DFT results

| crystal | space group | method | remark | result |
|---|---|---|---|---|
| SrSiO<sub>2</sub>(OH)<sub>2</sub> | P4bm, no. 100 | DFT-r2SCAN | - | volume of the unit cell (16 atoms) 173.8 Å³; volume per atom 10.86 Å³ |
| Ti2MnFePt4 | Cmmm | DFT-r2SCAN | - | unit cell volume 235.1 Å³; number of formula units Z 2 |
| SnGeN<sub>2</sub> | Ima2, no. 46 | MACE-MPA-0 (machine-learned potential) | - | unit cell volume (16 atoms) 229.2 Å³ |
| HfRhAu2 | P4/mmm | optB88-vdW | - | unit cell volume (Z = 1) 69.11 Å³ |
| Ti<sub>2</sub>VSi<sub>2</sub>Ge | Cmmm, no. 65 | DFT-HSE06 | - | cell volume V (Z = 2) 170.8 Å³; volume per atom 14.24 Å³ |
| TiCo<sub>2</sub>Al | P4/mmm, no. 123 | DFT (LDA) | doubtful | cell volume 46.35 Å³; number of formula units Z 1 |
| germanium monosulfide (GeS) | Pm, no. 6 | r2SCAN+rVV10 | - | volume of the unit cell (Z = 2) 84.12 Å³ |
| BaCa<sub>2</sub>Al<sub>2</sub>Ga<sub>2</sub> | R-3m, no. 166 | PET-OMat-S (machine-learned potential) | - | conventional cell volume (hexagonal axes, Z = 3) 583.4 Å³; volume per atom 27.78 Å³ |
| Li2Sc2STe3 | C2 | MACE-MPA-0 (machine-learned potential) | - | unit cell volume 501.4 Å³; number of formula units Z 2 |
| RbKCa<sub>2</sub>F<sub>6</sub> | Fm-3m, no. 225 | PET-OMat-S (machine-learned potential) | - | cell volume V (40 atoms) 728.3 Å³ |
| MoRh<sub>2</sub>Pt<sub>6</sub> | P4<sub>2</sub>/mnm, no. 136 | DFT-r2SCAN | - | conventional cell volume (Z = 2) 268.0 Å³ |
| CrHfTaC<sub>3</sub> | Imm2, no. 44 | DFT-PBEsol | - | conventional cell volume (Z = 2) 128.1 Å³ |
| EuGeO<sub>4</sub>H<sub>2</sub> | I-42d, no. 122 | DFT-r2SCAN | - | volume of the unit cell 359.0 Å³; number of formula units Z 4 |
| CoNi<sub>2</sub>Si<sub>6</sub> | I4/mmm, no. 139 | DFT-PBEsol | - | cell volume V 229.1 Å³; number of formula units Z 2; volume per atom 12.73 Å³ |
| Ir<sub>6</sub>MoTi | Fm-3m | DFT-r2SCAN | - | cell volume (32 atoms) 458.6 Å³ |
| Ni<sub>2</sub>Pd<sub>4</sub>Cu<sub>3</sub>Sn<sub>3</sub> | P3m1, no. 156 | SevenNet-l3i5 (machine-learned potential) | - | cell volume (Z = 1) 182.8 Å³ |
| Ga<sub>2</sub>SeS | R3m, no. 160 | PBE+D3(BJ) | - | unit cell volume (hexagonal axes) 276.6 Å³; number of formula units Z 3 |
| PbRuO<sub>3</sub> | Imma, no. 74 | MACE-MPA-0 (machine-learned potential) | - | volume of the unit cell 255.3 Å³; number of atoms in the cell 20; volume per atom 12.77 Å³ |
| LaSc2S3 | Immm | SevenNet-l3i5 (machine-learned potential) | - | unit cell volume 243.4 Å³; number of atoms in the cell 12 |
| Rb<sub>3</sub>KTe<sub>2</sub> | P-4m2, no. 115 | DFT-r2SCAN | - | cell volume V 304.0 Å³; number of atoms in the cell 6 |
| MnAlO3 | R-3 | DFT-r2SCAN | not the ground state | cell volume (hexagonal axes) 279.9 Å³; number of atoms in the cell 30 |
| TiZrB<sub>2</sub> | Amm2, no. 38 | DFT-PBEsol | - | conventional cell volume (8 atoms) 94.82 Å³ |
| aluminum arsenite (AlAsO<sub>3</sub>) | R-3, no. 148 | r2SCAN0 | - | unit cell volume (hexagonal axes) 387.9 Å³; number of atoms in the cell 30 |
| Fe<sub>2</sub>Mo | P6<sub>3</sub>/mmc, no. 194 | DFT-r2SCAN | doubtful | unit-cell volume (12 atoms) 156.5 Å³ |